DFT results

According to MACE-MPA-0 (machine-learned potential), intermetallic Hf₆Mn₃Ni₂Ir (space group Immm, no. 71) has a transverse sound velocity vt of the polycrystalline aggregate of 2.157 km/s and a Debye temperature (elastic) of 284.3 K.